Calculated properties

Ca3Cu6Ga2 (Im-3m) by r2SCAN → E_f -0.21 eV per atom
AuGaGe (F-43m) by r2SCAN → Au 5d projected DOS at the Fermi level (states/eV per Au atom) 0.099, Ga 4s projected DOS at the Fermi level (states/eV per Ga atom) 0.12, Ga 4p projected DOS at the Fermi level (states/eV per Ga atom) 0.20, Ge 4s projected DOS at the Fermi level (states/eV per Ge atom) 0.063, Ge 4p projected DOS at the Fermi level (states/eV per Ge atom) 0.30
Nb2V3Mo (R-3m) by r2SCAN → perceptual lightness L* 83, a* coordinate in CIELAB color space 0.00, colour coordinate b* -1, chroma in the CIE L*a*b* colour space 1
KLaMnTe3 (Cmcm) by r2SCAN+rVV10 → principal EFG component Vzz at the K site -0.50 ×10²¹ V/m², EFG asymmetry (K) 0.09, unsigned quadrupole coupling constant (QCC) of K 0.725 MHz, K NQR frequency ν_NQR (highest line) 0.363 MHz, principal EFG component Vzz at the La site 5.50 ×10²¹ V/m², EFG asymmetry (La) 0.10
Mg3Cu8Sn (R3m) by r2SCAN → shear modulus 44.4 GPa, Young modulus 117 GPa, ν 0.32, density 6.85 g cm⁻³, bulk modulus 110 GPa, universal anisotropic index 0.39
La2MnPt3Si4 (P-4m2), (0 0 1) face, terminated by half a plane of La over Pt, 2 Si, Pt, La and Si and, on the other side, terminated by half a plane of La over Si by r2SCAN → avg. surface energy γs 1.64 J/m2, mean surface stress (fxx + fyy)/2 (tension positive) 0.6 N/m
(C6H18N2)Cl2 (P-1) by r2SCAN+rVV10 → unsigned quadrupole coupling constant (QCC) of Cl 6.44 MHz, Cl NQR frequency ν_NQR (highest line) 3.27 MHz
BaSm2ZnO5 (Pnma) by r2SCAN → E_f -3.10 eV per atom
PdNiSb4 (P21/c) by GAM → E_f -0.01 eV per atom
CdZn2Se3 (Cc), free carriers (electrons) by HSE06 + spin-orbit coupling → maximum power factor per unit relaxation time (PF/τ) at 300 K 1.4 ×10¹⁰ W/(m K² s), maximum power factor per unit relaxation time (PF/τ) at 600 K 3.9 ×10¹⁰ W/(m K² s), maximum power factor per unit relaxation time (PF/τ) at 900 K 7.0 ×10¹⁰ W/(m K² s)
CuMoTeO6 (P-421m) by r2SCAN + spin-orbit coupling → spin magnetization 0.10 T
NaGeTaO5 (C2/c), 300 K by r2SCAN → lattice heat conductivity 2.5 W/m-K, kL (no isotope scattering) 2.5 W/m-K, κL at 100 nm grain size 2.2 W/m-K, thermal diffusivity α (lattice only) 1.0 mm²/s, isochoric heat capacity Cv 2.44 MJ/(m³ K), anharmonic linewidth/frequency (heat-capacity-weighted, %) 4.8